rhombohedral zinc hexafluorogermanate (ZnGeF6) [#148], (01-12)-oriented surface, terminated by F over 2 F | r²SCAN | surface energy 0.41 J/m2
LaS(100) [Fm-3m] grown on BaMg2P2(10-11) [P-3m1] | r2SCAN+rVV10 (remark: this method failed a lab check: work of separation) | work of separation 1.07 J/m²